DFT results

GaPSe₄ [P4̄2c] | TPSSh | calculated minimum direct band gap 2.666 eV
CoMnCa₂Ba₂N₄ [Cm] | DFT (r2SCAN) | cell volume per atom 19.5 Å³/atom
PtCuTeO₆ [C2/c] | DFT (r2SCAN) | B/G 2.54 | longitudinal sound velocity 4.98 km/s | transverse sound velocity 2.53 km/s | average sound speed v_avg 2.84 km/s | Debye temperature (ΘD) 376 K | minimum lattice thermal conductivity 1.1 W/m-K
Bi₄Mg₅Ba [P3̄m1], native Mg interstitial, under the most favorable growth conditions for the defect | r²SCAN+rVV10 with HSE06 band edges (remark: further charges may be stable) | midgap formation energy 0.41 eV